Simulation summary

Crystal	Symmetry	Method	Volume of the unit cell (hexagonal axes, Z = 3) [Å³]
Pb$_{3}$Zn$_{2}$Se$_{5}$	R3m, rhombohedral	optB88-vdW	872.4